Calculated properties

r2SCAN+U predicts that Ti₃Fe₇O₁₅ (Cc, #9) has an energy of formation of -2.21 eV/atom. DFT-HSE06 gives Sn₂V₅Hf (P-4m2, #115) (remark: doubtful: it includes the strain energy of another functional's geometry) an energy of formation of -0.07 eV/atom. MACE-MPA-0 (machine-learned potential) predicts that CuGdMg₂ (I4/mmm, #139) has an energy of formation of 0.07 eV/atom. HSEsol gives In₄Cd₇CuAg₄Se₁₅I (P1, #1) an energy of formation of -0.59 eV/atom. r2SCAN+U+rVV10 gives Cu₂SrKCl₆ (P-1, #2) an energy of formation of -1.57 eV/atom. DFT-r2SCAN gives antiperovskite SnMn₃N (Pm-3m, #221) an energy of formation of -0.33 eV/atom. DFT-r2SCAN predicts that Sc₂Pa (R-3m, #166) has an energy of formation of 0.05 eV/atom. DFT-r2SCAN gives Ag₂MgSr (P6₃/mmc, #194) an energy of formation of -0.23 eV/atom.